r²SCAN+U gives SrCu3Mn4O12 (space group Im-3) (absolute temperature 600 K) a median mean free path of heat carriers of 32 nm, a median group velocity of heat-carrying phonons of 4.2 km s⁻¹ and a median relaxation time τ of the heat carriers of 7.3 ps.

HSE06 predicts that In2Te5 (space group I4/m) has a calculated bandgap of 1.71 eV.

r²SCAN predicts that CaFeOS (space group P6_3mc) has a principal component of the electric field gradient at the calcium site of 3.87 ×10²¹ V/m², an EFG asymmetry parameter η at the Ca site of 0.04, a magnitude of e²qQ/h at the Ca site of 3.82 MHz, a frequency of the uppermost Ca NQR line of 0.818 MHz, a principal component of the electric field gradient at the iron site of 9.67 ×10²¹ V/m² and an EFG asymmetry parameter η at the Fe site of 0.86.

r²SCAN with HSE06 band edges predicts that a S-on-P substitution in BaAu2P4 (space group Fddd) (in the growth regime where the defect forms most readily) has a defect formation energy of the +1 charge state for EF at the valence band edge of 1.57 eV, a defect formation energy of the 0 charge state for EF at the valence band edge of 2.25 eV and a defect formation energy of the -1 charge state for EF at the valence band edge of 3.19 eV.

OFR2 gives an As-on-S substitution in Cu3SbS4 (space group P-43m) (12.5% As doping) a density of states within about 0.4 eV of the Fermi energy of 0.420 states/eV per atom.

r²SCAN+U+rVV10 gives KPb2TiBr8 (space group P-1) a magnetization of 0.031 T.

r²SCAN+rVV10 gives Ge2WSe7 (space group C2) a volume per atom of 27.5 A^3/atom.

r²SCAN+rVV10 gives Cu6Br5Cl (space group P3m1) an E_form of -0.35 eV atom⁻¹.

r²SCAN gives BaAg2SnGe (space group P4/nmm) a nearest-neighbour bond length d(Ag–Ge) of 2.64 Å, a nearest-neighbour bond length d(Ag–Sn) of 2.89 Å and a nearest-neighbour bond length d(Ba–Ag) of 3.54 Å.

LC-ωPBE predicts that SrLaNO (space group R3m) has a calculated bandgap of 7.73 eV.

r²SCAN predicts that Hf5TaC6 (space group C2/m) has a DOS at EF with SOC of 0.16 per eV per atom and an atomization energy per atom with SOC of 7.99 eV atom⁻¹.

r²SCAN gives Sc2GaSi (space group P21/m) a plasma frequency of 3.54 eV, a √⟨v_F²⟩ of 3.81 ×10⁵ m/s, a resistivity–mean free path product (ρλ) of 15.7 ×10⁻¹⁶ Ω m², a plasma frequency along the direction where it is lowest of 2.05 eV, a maximum plasma frequency of 5.02 eV and a best-axis ρλ of 7.85 ×10⁻¹⁶ Ω m².

r²SCAN predicts that BaPd6In6 (space group Immm) has an E_form of -0.55 eV atom⁻¹.

r²SCAN gives Ca2PtSn (space group P2_1/m) a width of the photon-energy range with hyperbolic dispersion of 0.00 eV and an average interband contribution to Im(ε) in the 800–2500 nm range of 25.

r²SCAN gives Ba3Mg8Zn3 (space group Immm) a real part of the relative permittivity at 633 nm of -12 and an ε2 at 633 nm of 15.

r²SCAN+U gives MgMn2O4 (space group P1) an energy above the hull (EAH) of 20 meV atom⁻¹ and a crystal density of 4.38 g cm⁻³.

r²SCAN gives Mg2Zn3Ga4 (space group Fmmm) a ħω_p (intraband, unscreened) of 7.88 eV, a minimum principal-axis bare plasma energy ħω_p,min of 6.86 eV, an energy of the lowest plasmon mode of 13.15 eV, a LSPR quality factor −ε′/ε″ (λ = 633 nm) of 1.6, a percentage of solar radiation absorbed by an opaque slab of 14 % and a T_lum (film thickness 10 nm) of 10 %.

PBEsol predicts that Y6WO12 (space group R-3) (+3% biaxial (11-20) strain at constant perpendicular cell length) has a total (electronic + ionic) dielectric constant of 32.0.

r²SCAN+rVV10 gives ordered W0.5Mo0.5Te2 (space group Cmm2) a nearest-neighbour bond length d(Mo–Te) of 2.72 Å and a nearest-neighbour bond length d(W–Te) of 2.72 Å.

HSE06 gives CsCd2InTe4 (space group P3_121) an E_form of -0.67 eV atom⁻¹.

r²SCAN gives Cs4KReO6 (space group C2/m) a Cs 5p PDOS per atom integrated over occupied states of 5.9, an occupied Cs 5p band center relative to the valence band maximum of -7.77 eV, a K 3p PDOS per atom integrated over occupied states of 6.0, an occupied K 3p band center relative to the valence band maximum of -13.28 eV, a Re 5d PDOS per atom integrated over occupied states of 3.8 and an occupied Re 5d band center relative to the valence band maximum of -4.11 eV.

PET-OMat-S (machine-learned potential) gives Co4ZnIn3 (space group P4/mmm) (remark: without LO-TO splitting) a highest optical phonon frequency at Γ of 218 cm⁻¹.

r²SCAN+rVV10 gives C9H10ClN3O5Ru (space group P-1) a splitting of the top two valence bands of 0.06 eV.

r²SCAN predicts that MnNi2AuN (space group P4/mmm) has a modulus of rigidity of 79.0 GPa, an E-modulus of 209 GPa, a Poisson coefficient of 0.32, a crystal density of 11 g cm⁻³, an inverse volume compressibility of 195 GPa and a universal elastic anisotropy index of 0.24.

PBEsol gives Pb2Zn3S5 (space group R3m) (at a pressure of 4.5 GPa) a volume per atom of 22.3 A^3/atom.

r²SCAN+rVV10 predicts that glassy Ta0.55Ba0.19Ge0.15Si0.11O2.08 (remark: a learned potential made the glass) has a specific heat capacity in the harmonic approximation at 100 K of 0.150 kJ/(kg K), a specific heat capacity in the harmonic approximation at 150 K of 0.213 kJ/(kg K), a specific heat capacity in the harmonic approximation at 200 K of 0.260 kJ/(kg K), a specific heat capacity in the harmonic approximation at 250 K of 0.297 kJ/(kg K), a specific heat capacity in the harmonic approximation at 300 K of 0.326 kJ/(kg K) and a specific heat capacity in the harmonic approximation at 400 K of 0.365 kJ/(kg K).

r²SCAN predicts that Mn4ZnInN2 (space group P-6m2) has a principal component of the electric field gradient at the zinc site of -6.25 ×10²¹ V/m², an EFG asymmetry parameter η at the Zn site of 0.03, a magnitude of e²qQ/h at the Zn site of 18.4 MHz, a frequency of the uppermost Zn NQR line of 5.53 MHz, a principal component of the electric field gradient at the indium site of -14.5 ×10²¹ V/m² and an EFG asymmetry parameter η at the In site of 0.00.

r²SCAN predicts that ordered Ga2Se1.5S0.5Te (space group Cm) has a calculated bandgap of 2.06 eV.

r²SCAN predicts that ScHf2Sn2 (space group P4/mbm) has a nearest-neighbour bond length d(Hf–Sn) of 2.90 Å and a nearest-neighbour bond length d(Sc–Sn) of 2.94 Å.

r²SCAN+rVV10 predicts that BiSiTe3 (space group R-3) has a Bi 6s PDOS per atom integrated over occupied states of 2.0, an occupied Bi 6s band center relative to the valence band maximum of -10.91 eV, a Bi 6p PDOS per atom integrated over occupied states of 2.6, a Si 3p PDOS per atom integrated over occupied states of 2.6, a Te 5s PDOS per atom integrated over occupied states of 1.8 and an occupied Te 5s band center relative to the valence band maximum of -11.03 eV.

r²SCAN+rVV10 predicts that Tl2RuBr6 (space group C2/m) has a conduction-band effective mass of 4.70 m₀.

r²SCAN with HSE06 band edges gives a Ge self-interstitial in CaGe4O9 (space group C2) a ZPL energy for electron capture by the +4 charge state of 3.28 eV and a structural relaxation energy after a defect of charge +4 captures an electron of 2.56 eV.